formula & space group & functional & Sommerfeld coefficient γ in r2SCAN [mJ/(mol K²)] & measured \\
\hline
Ti$_3$GeC$_2$ & P6$_3$/mmc, #194 & r²SCAN with the coupling to phonons & 5.74 & Sommerfeld coefficient = 6.42 mJ/(mol K²) (MAX phase, low-temperature heat capacity) \\
SrAuSi3 & I4mm & r²SCAN with the coupling to phonons & 4.29 & Sommerfeld coefficient = 6 mJ/(mol K²) (BaNiSn3 type, polycrystal, specific heat) \\
LaMg$_2$ & P6$_3$/mmc, #194 & r²SCAN with the coupling to phonons & 12.74 & LaMg2 (Fd-3m): Sommerfeld coefficient = 12.69 mJ/(mol K²) \\
rock-salt ZrN & Fm-3m & r²SCAN with the coupling to phonons & 2.82 & Sommerfeld coefficient = 2.66 mJ/(mol K²) (nearly stoichiometric composition) \\